DFT results

| formula | space group | functional | volume [Å³/atom] |
|---|---|---|---|
| TaNiPd2 | Pmmn | r²SCAN | 14.2 |
| Mg2Zn4S5Se | Pmm2 | r²SCAN | 17.1 |
| AgIn3As2Te2 | P-4m2 | LDA | 29.7 |
| BaSr₂O₃ | Immm, No. 71 | MACE-MPA-0 (machine-learned potential) | 20.2 |